DFT results

CaGa2MoO6 (No. 15) / r2SCAN+U / energy above hull: 57 meV/atom / density: 4.99 g/cm³
NaLaRuH6 (F-43m), +2.25% shear strain between [001] and [110] / GGA-PBEsol / lowest optical phonon at the zone centre (negative if imaginary): 154.5 cm⁻¹ / mean electronic relative permittivity: 5.555 / long-wavelength refractive index (mean over directions): 2.357
MnGeBr4 (C2/m) / r2SCAN+U+rVV10 / elastic constant (C46): -1.0 GPa
Rh5Zn2SnB2 (No. 127) / r²SCAN / states at the Fermi level: 0.23 per eV per atom
NaCa2InF8 (No. 47) / r²SCAN / nearest neighbours (In–F): 2.13 Å / nearest neighbours (Ca–F): 2.23 Å / nearest neighbours (Na–F): 2.36 Å
Hg2SnI2 (No. 65) / r2SCAN+rVV10 / colour CIELAB (L*): 70 / colour CIELAB (a*): -3 / colour CIELAB (b*): 4 / colour CIELAB (C*): 5
WRu4Ga3 (No. 166) / the RPA on formation and cohesion (on r2SCAN's orbitals) / formation energy by the RPA: -0.33 eV per atom / cohesive energy by the RPA: 5.69 eV per atom
LiPbAuS2 (No. 13) / r²SCAN / electron density of states mass: 0.33 m_e / effective density of conduction states at 300 K: 4.8e+18 per cm³ / distance to the next conduction band: 0.59 eV / hole mass: 0.55 m_e / hole density of states mass: 0.59 m_e / effective density of valence states at 300 K: 1.1e+19 per cm³
ThCuAsO (No. 129) / r²SCAN / resistivity times mean free path along worst axis: 917 ×10⁻¹⁶ Ω m²
Rb2W2O3(O2)4·3H2O (P-1) / r²SCAN / nearest neighbours (O–H): 0.97 Å / nearest neighbours (O–O): 1.48 Å / nearest neighbours (W–O): 1.71 Å / nearest neighbours (Rb–O): 2.83 Å
Ta3Al (No. 223) / r²SCAN / width of the hyperbolic range of photon energy: 0.00 eV / chroma C*: 4 / lightness L*: 82 / redness a*: -2 / yellowness b*: 3 / least plasma energy over polarisations: 4.60 eV
AgNiAuO4 (Imma) / r2SCAN+U / calculated band gap: 0.00 eV
AcFeN2 (No. 152) / r²SCAN / hole mass (in the ab plane): 7.7 m_e / hole mass (along c): 3.9 m_e
Pd5GeAs (P4/mmm) / r²SCAN / shear modulus: 43.2 GPa / Young's modulus: 119 GPa / Poisson ratio: 0.38 / density: 10.4 g/cm³ / hydrostatic bulk modulus: 165 GPa / universal anisotropy index: 0.36
CdWN2 (No. 194), at the lattice parameters of ZnWN2 / DFT-LDA / electron effective mass: 0.55 electron masses
Hf2N (No. 58), (001) face, 8.0 Å thick film / BEEF-vdW / density of states within about 0.2 eV of the Fermi level: 0.784 states/eV per atom